Simulation summary

Q: What does DFT (r2SCAN) give for Pd₆La₂B (space group P-3m1)?
A: The energy above the hull (EAH) is 51 meV per atom, the cohesive energy is 5.02 eV atom⁻¹, the density of states at the Fermi level is 0.23 per eV per atom, the γ_bare is 4.86 mJ/(mol K²) and the ρ is 9.64 g/cm³.

Q: What does DFT (r2SCAN) give for Zn₂CaSr₂ (space group P4/mbm)?
A: The energy above the hull (EAH) is 44 meV per atom, the cohesive energy is 1.87 eV atom⁻¹, the density of states at the Fermi level is 0.99 per eV per atom, the γ_bare is 11.70 mJ/(mol K²) and the ρ is 3.45 g/cm³.